Calculated properties

According to LDA, zincochromite (ZnCr$_{2}$O$_{4}$) has a highest phonon at Γ with LO-TO splitting of 692 cm⁻¹.
At the RPBE level, wurtzite CdSe (P6$_{3}$mc, no. 186) shows a highest phonon at Γ with LO-TO splitting of 183 cm⁻¹. Experiment gives it a zone-centre LO phonon of 26.1 meV (bulk).